DFT results

Q: What does PBE+D4 give for BiSb5Te5Se (P3m1)?
A: The unit cell volume is 368.3 Å³ and the number of formula units Z is 1.

Task: estimate the PET-OMAD-S (machine-learned potential) result for GaP (gallium monophosphide) (C2/m).
Answer: unit cell volume 160.9 Å³ and number of formula units Z 4

Task: estimate the PBEsol result for PdAgZn (I4mm).
Answer: unit cell volume (6 atoms) 88.68 Å³ and volume per atom 14.78 Å³

Task: estimate the PBEsol result for Pd3AgAuIn (P3m1).
Answer: unit cell volume (Z = 1) 96.76 Å³

Q: What does r²SCAN give for Gd2Mo3O12 (gadolinium molybdate) (Pba2)?
A: The unit cell volume is 1163 Å³ and the number of atoms in the cell is 68.

Task: estimate the r²SCAN result for RbAgC2 (P-6m2).
Answer: unit cell volume 131.9 Å³ and number of formula units Z 1

Task: estimate the r²SCAN result for ordered Mg0.5Zn0.5Hf2 (P4/mmm).
Answer: unit cell volume 126.0 Å³ and number of atoms in the cell 6

Q: What does r²SCAN give for TaReO6 (R3)?
A: The unit cell volume (hexagonal axes, Z = 3) is 324.2 Å³.

Task: estimate the r²SCAN result for Zr2Co3Sn (P-3m1).
Answer: unit cell volume (6 atoms) 94.98 Å³ and volume per atom 15.83 Å³

Q: What does SevenNet-0+D3(BJ) (machine-learned potential) give for Cd2Hg4SOTe4 (C2) (remark: doubtful: it relaxed to a cell whose proportions differ from the given one's by over 8%)?
A: The unit cell volume (24 atoms) is 715.7 Å³.

Q: What does r²SCAN give for Hf3Rh2AuAl3 (P-62m)?
A: The unit cell volume is 154.7 Å³ and the number of atoms in the cell is 9.

Q: What does r2SCAN+U give for FeCrF6 (P21/c)?
A: The unit cell volume (Z = 2) is 193.9 Å³.